Calculated properties

Compound, Symmetry, Theory, Result, observed
K6TcAs4 (potassium technetium arsenide), "P63mc, no. 186", r2SCAN+rVV10, energy above hull 6 meV/atom; cohesive energy 2.72 eV/atom; states at Fermi level 0.52 per eV per atom; unenhanced Sommerfeld coefficient 13.4 mJ/(mol K²); density 2.91 g/cm³, -
AgAu, I41/amd, r²SCAN, energy above hull 0.0 meV/atom; cohesive energy 3.22 eV/atom; states at Fermi level 0.25 per eV per atom; unenhanced Sommerfeld coefficient 1.20 mJ/(mol K²); density 14.55 g/cm³; formation energy with spin-orbit coupling -0.071 eV/atom, "Ag0.5Au0.5 (alloy, Fm-3m): formation enthalpy -0.95 kcal/mol (solid solution)"
intermetallic La3IrAu, "Cmcm, no. 63", r²SCAN, energy above hull 12 meV/atom; cohesive energy 5.24 eV/atom; states at Fermi level 0.87 per eV per atom; unenhanced Sommerfeld coefficient 10.25 mJ/(mol K²); density 8.80 g/cm³; formation energy with spin-orbit coupling -0.760 eV/atom, -
intermetallic Y4MgRu3, "P4/mmm, no. 123", r²SCAN, energy above hull 43 meV/atom; cohesive energy 4.90 eV/atom; states at Fermi level 0.52 per eV per atom; unenhanced Sommerfeld coefficient 9.76 mJ/(mol K²); density 6.75 g/cm³, -
C26H22N6S8, "P-1, no. 2", r2SCAN+rVV10, energy above hull 279 meV/atom; cohesive energy 4.84 eV/atom; states at Fermi level 0.05 per eV per atom; unenhanced Sommerfeld coefficient 6.8 mJ/(mol K²); density 1.56 g/cm³, -
CoNiPt2, P4/mmm, r²SCAN, energy above hull 0.0 meV/atom; cohesive energy 5.33 eV/atom; states at Fermi level 0.72 per eV per atom; unenhanced Sommerfeld coefficient 6.80 mJ/(mol K²); density 15.84 g/cm³; formation energy with spin-orbit coupling -0.134 eV/atom, -
La2Ni3Sb4, P-4m2, r²SCAN, energy above hull 36 meV/atom; cohesive energy 4.33 eV/atom; states at Fermi level 0.44 per eV per atom; unenhanced Sommerfeld coefficient 9.27 mJ/(mol K²); density 7.72 g/cm³; formation energy with spin-orbit coupling -0.772 eV/atom, -
BaSr4Ga2, Cmmm, r²SCAN, energy above hull 98 meV/atom; cohesive energy 2.33 eV/atom; states at Fermi level 0.71 per eV per atom; unenhanced Sommerfeld coefficient 11.69 mJ/(mol K²); density 3.54 g/cm³, -
Ba2Ir2In3Sn, Cm, r²SCAN, energy above hull 3 meV/atom; cohesive energy 4.13 eV/atom; states at Fermi level 0.45 per eV per atom; unenhanced Sommerfeld coefficient 8.48 mJ/(mol K²); density 8.80 g/cm³; formation energy with spin-orbit coupling -0.520 eV/atom, -
intermetallic MoFeRh14, "P4/mmm, no. 123", r²SCAN, energy above hull 28 meV/atom; cohesive energy 5.48 eV/atom; states at Fermi level 1.08 per eV per atom; unenhanced Sommerfeld coefficient 41.0 mJ/(mol K²); density 12.02 g/cm³, -
intermetallic La3Ni6Ga2, "Im-3m, no. 229", r²SCAN, energy above hull 55 meV/atom; cohesive energy 4.52 eV/atom; states at Fermi level 0.64 per eV per atom; unenhanced Sommerfeld coefficient 16.7 mJ/(mol K²); density 8.06 g/cm³, -
intermetallic Zr12Co5Bi, "Immm, no. 71", r²SCAN, energy above hull 74 meV/atom; cohesive energy 5.42 eV/atom; states at Fermi level 0.73 per eV per atom; unenhanced Sommerfeld coefficient 31.1 mJ/(mol K²); density 7.40 g/cm³; formation energy with spin-orbit coupling -0.178 eV/atom, -
intermetallic CaAgAu2, "Cmcm, no. 63", r²SCAN, energy above hull 61 meV/atom; cohesive energy 3.46 eV/atom; states at Fermi level 0.29 per eV per atom; unenhanced Sommerfeld coefficient 2.76 mJ/(mol K²); density 11.11 g/cm³; formation energy with spin-orbit coupling -0.498 eV/atom, -
intermetallic Ti6Ni5Zn, "C2/m, no. 12", r²SCAN, energy above hull 47 meV/atom; cohesive energy 4.73 eV/atom; states at Fermi level 0.74 per eV per atom; unenhanced Sommerfeld coefficient 21.0 mJ/(mol K²); density 6.53 g/cm³, -
RbMnUS3 (rubidium manganese uranium sulfide), "Cmcm, no. 63", r2SCAN+rVV10, energy above hull 14 meV/atom; cohesive energy 4.82 eV/atom; states at Fermi level 0.21 per eV per atom; unenhanced Sommerfeld coefficient 2.94 mJ/(mol K²); density 5.09 g/cm³; formation energy with spin-orbit coupling -1.559 eV/atom, -
Rh2AgZn3, P4/mmm, r²SCAN, energy above hull 20 meV/atom; cohesive energy 3.38 eV/atom; states at Fermi level 0.24 per eV per atom; unenhanced Sommerfeld coefficient 3.30 mJ/(mol K²); density 10.08 g/cm³, -